A15 vanadium-gallium in Pm-3n, -3% biaxial strain in the (001) plane by r²SCAN -> density of states within about 0.2 eV of the Fermi energy 1.310 states/eV per atom, total energy per atom referenced to zero strain 14.07 meV per atom, average in-plane stress (tensile positive) -7.275 GPa
cubic antiperovskite Mn3InN by r²SCAN + SOC -> orbital moment of In for c-axis magnetisation -0.001 Bohr magnetons, orbital moment of N for c-axis magnetisation -0.003 Bohr magnetons, μ_orb of In (spins ∥ a) -0.003 Bohr magnetons, μ_orb of N (spins ∥ a) 0.000 Bohr magnetons
TiWC2 in P4/mmm, partner: MgO(001) by r²SCAN+rVV10 -> work of adhesion Wad on MgO(001) (r2SCAN+rVV10) 2.12 J m⁻²
monoclinic Ba2SbNbO6 in C2/m by r²SCAN -> mean atomic volume 15.3 A^3/atom
β-Ga2O3(001) covered by VNi2Ga by r²SCAN -> interfacial energy σ 1.29 J m⁻²
LaMg3In4 in P4/mmm by r²SCAN -> ρλ product along the least favorable axis 18.0 ×10⁻¹⁶ Ω m²
Pd3FeAg2 in P4/mmm by BLYP -> enthalpy of formation -0.08 eV/atom
CsTl2Sn2Cl7 in Imm2 by HSE06 -> calculated Eg 2.79 eV